YSc₃O₆ (yttrium scandium oxide) (Ia3̄)
functional: r2SCAN
unit cell volume (Z = 8): 1009 Å³
volume per atom: 12.61 Å³

Sc3PtCu2Al3 (P-62m)
functional: MS-B86bl
unit cell volume: 155.2 Å³
number of atoms in the cell: 9
volume per atom: 17.25 Å³

V₂NSb (P6₃/mmc)
functional: optB88-vdW
unit cell volume: 111.9 Å³
number of atoms in the cell: 8
volume per atom: 13.99 Å³

YCuF6 (R-3)
functional: r2SCAN
unit cell volume (hexagonal axes, Z = 3): 324.4 Å³
volume per atom: 13.52 Å³